Computed values

## Y2OsBI (P-6m2, No. 187)
PBE results
cell volume V (5 atoms): 112.4 Å³

## CuB2SiO6 (R-3, No. 148)
PBEsol results
volume of the unit cell (hexagonal axes): 244.7 Å³
number of atoms in the cell: 30
volume per atom: 8.158 Å³

## Nd2NiSi3 (P-6m2, No. 187)
PBEsol results
unit cell volume: 113.7 Å³
number of formula units Z: 1
volume per atom: 18.95 Å³

## MgZn2Sn2Se5 (R3m)
HSE06 results
cell volume V (hexagonal axes): 674.5 Å³
number of atoms in the cell: 30